| Formula | Space group | Case | Functional | Result |
|---|---|---|---|---|
| CoHf$_{2}$Si$_{4}$Ta | Pmm2 | - | PBEsol+DMFT | Sommerfeld parameter γ 10.208 mJ/(mol K²) |
| GaMn$_{2}$W | Fm-3m | - | DFT-r2SCAN | ΔE$_{hull}$ 154 meV per atom; cohesive energy of the solid 4.31 eV/atom; DOS at the Fermi level 0.40 per eV per atom; unenhanced Sommerfeld coefficient γ 3.76 mJ/(mol K²); D$_{calc}$ 10.65 g/cm³; E$_{form}$ (SOC) 0.020 eV/atom |
| As$_{2}$TiZr | R3m | (11-20) facet, 3.7 Å thick film | PBEsol+DMFT | Sommerfeld parameter γ 12.564 mJ/(mol K²) |
| Co$_{4}$Sn$_{12}$Y | Im-3 | - | DFT-r2SCAN | ΔE$_{hull}$ 140 meV per atom; cohesive energy of the solid 3.63 eV/atom; DOS at the Fermi level 0.53 per eV per atom; unenhanced Sommerfeld coefficient γ 21.1 mJ/(mol K²); D$_{calc}$ 7.56 g/cm³; E$_{form}$ (SOC) 0.028 eV/atom |
| La$_{8}$Nb$_{7}$O$_{22}$ | Ccc2 | - | DFT-r2SCAN | ΔE$_{hull}$ 1 meV per atom; cohesive energy of the solid 7.00 eV/atom; DOS at the Fermi level 0.04 per eV per atom; unenhanced Sommerfeld coefficient γ 3.0 mJ/(mol K²); D$_{calc}$ 7.10 g/cm³ |
| AuNbRhZn | P4mm | - | DFT-r2SCAN | ΔE$_{hull}$ 25 meV per atom; cohesive energy of the solid 4.57 eV/atom; DOS at the Fermi level 0.41 per eV per atom; unenhanced Sommerfeld coefficient γ 3.84 mJ/(mol K²); D$_{calc}$ 12.29 g/cm³; E$_{form}$ (SOC) -0.386 eV/atom |
| Al$_{5}$IrY | P4/mmm | - | DFT-r2SCAN | ΔE$_{hull}$ 25 meV per atom; cohesive energy of the solid 4.86 eV/atom; DOS at the Fermi level 0.23 per eV per atom; unenhanced Sommerfeld coefficient γ 3.78 mJ/(mol K²); D$_{calc}$ 5.46 g/cm³; E$_{form}$ (SOC) -0.687 eV/atom |
| Cu8O7 | I-4m2 | - | DFT-r2SCAN | molar heat capacity at constant volume at 50 K 63 J/(mol K); molar heat capacity at constant volume at 100 K 142 J/(mol K); molar heat capacity at constant volume at 200 K 248 J/(mol K); molar heat capacity at constant volume at 298 K 302 J/(mol K); molar heat capacity at constant volume at 600 K 352 J/(mol K); molar heat capacity at constant volume at 1000 K 366 J/(mol K) |